DFT results

Ni3Ag2In (C2, no. 5) by LDA => cell volume V 163.7 Å³, number of formula units Z 2, volume per atom 13.64 Å³
Y2InAlO6 (R3, no. 146) by r2SCAN => unit-cell volume (hexagonal axes) 359.8 Å³, number of atoms in the cell 30, volume per atom 11.99 Å³
CoNi3Cu2 (P4mm) by r2SCAN => unit cell volume 65.17 Å³, number of atoms in the cell 6
ZrAu (Cmcm, no. 63) by optB86b-vdW => volume of the conventional unit cell 160.4 Å³, number of formula units Z 4
AuAsTe (Cm, no. 8) by optB88-vdW => cell volume (Z = 4) 313.7 Å³
Ir3Pt (R-3m, no. 166) by r2SCAN => conventional cell volume (hexagonal axes) 173.6 Å³, number of formula units Z 3
MnF2 (P-1, no. 2) by r²SCAN+U => unit cell volume (18 atoms) 239.0 Å³
Ni3AgSn3 (Cm, no. 8) by r2SCAN => conventional cell volume 240.3 Å³, number of atoms in the cell 14, volume per atom 17.16 Å³